Simulation summary

Q: What does AM05 give for CNNbTi (P3m1, no. 156) (remark: doubtful: it includes the strain energy of another functional's geometry)?
A: The ΔH<sub>f</sub> is -0.79 eV atom⁻¹.

Task: estimate the r2SCAN result for N<sub>2</sub>SSc<sub>3</sub> (P-3m1, no. 164).
Answer: ΔH<sub>f</sub> -2.13 eV atom⁻¹

Task: estimate the r2SCAN result for scheelite-type SrMoO4 (I41/a) (remark: doubtful: it includes the strain energy of another functional's geometry).
Answer: ΔH<sub>f</sub> -2.79 eV atom⁻¹
Experiment gives it a formation enthalpy of -1549.3 kJ/mol (tetragonal, 298 K).

Task: estimate the r2SCAN result for Pd<sub>4</sub>Si<sub>4</sub>Sr (P4<sub>2</sub>/nmc, no. 137).
Answer: ΔH<sub>f</sub> -0.62 eV atom⁻¹

Q: What does r²SCAN+rVV10 give for Na3AuTe (P4/nmm)?
A: The ΔH<sub>f</sub> is -0.71 eV atom⁻¹.

Task: estimate the r2SCAN result for F<sub>12</sub>Li<sub>2</sub>Ni<sub>3</sub> (P2, no. 3).
Answer: ΔH<sub>f</sub> -2.17 eV atom⁻¹

Q: What does rev-vdW-DF2 give for CdSiSr (P4/nmm, no. 129)?
A: The ΔH<sub>f</sub> is -0.35 eV atom⁻¹.

Task: estimate the r²SCAN+rVV10 result for As<sub>2</sub>BaHf (P6<sub>3</sub>/mmc, no. 194).
Answer: ΔH<sub>f</sub> -1.29 eV atom⁻¹

Q: What does r2SCAN give for C<sub>2</sub>N<sub>2</sub>Si<sub>3</sub>Zn (P-4m2, no. 115)?
A: The ΔH<sub>f</sub> is -0.57 eV atom⁻¹.

Task: estimate the r2SCAN result for BaGe<sub>2</sub>HfO<sub>8</sub>Rb<sub>2</sub> (P-3m1, no. 164).
Answer: ΔH<sub>f</sub> -2.50 eV atom⁻¹

Q: What does PBE+D3 give for RbO3Cl (R3m)?
A: The ΔH<sub>f</sub> is -0.95 eV atom⁻¹.
Experimentally, it has a formation enthalpy of -392.4 kJ/mol (298 K).

Q: What does PBEsol give for MoN<sub>2</sub>Ti (Imm2, no. 44)?
A: The ΔH<sub>f</sub> is -1.27 eV atom⁻¹.